Computed values

Crystal  Theory  Remark  Result
diamond (C) doped with boron to 10^18.8 cm⁻³ at a growth temperature of 1700 °C  VASP (PBEsol)  an upper limit  log10 of the compensating charge per cm³ 12
10^17.5 cm⁻³ Mg-doped CuAlO2 from growth at 1100 °C, Cu share 1 and anion share 0.8  HSE06 defect energies with PBEsol corrections  -  log10 of the compensating charge per cm³ 12.83; supersaturation -0.833 eV
WSe2 with 40% MoSe2, doped with 10^20.6 cm⁻³ Nb, grown at 1100 °C with anion share 0.65  HSE06 defect energies with mass action  an upper limit  log10 of the compensating charge per cm³ 12
GaSe with 30% InSe, doped with 10^16.3 cm⁻³ Cd, grown at 575 °C with anion share 1  Ours   (r²SCAN)  an upper limit  log10 of the compensating charge per cm³ 12